{"formula": "ZnCo2Nb2", "sg": "P4/mbm, no. 127", "xc": "DFT (r2SCAN)", "net moment [μB per atom]": 0.00}
{"formula": "CuLa4", "sg": "I4/m, no. 87", "xc": "DFT (r2SCAN)", "shear modulus [GPa]": 16.9, "Young's modulus [GPa]": 42.7, "Poisson ratio": 0.26, "density [g/cm³]": 6.29, "hydrostatic bulk modulus [GPa]": 29.5, "universal anisotropy index": 0.27}
{"formula": "KAsTe2", "sg": "C2, no. 5", "xc": "r2SCAN+rVV10", "volume [Å³ per atom]": 35.4}
{"formula": "AgSe6Br2", "sg": "P-1, no. 2", "xc": "hybrid DFT (HSE06)", "computed band gap [eV]": 0.89}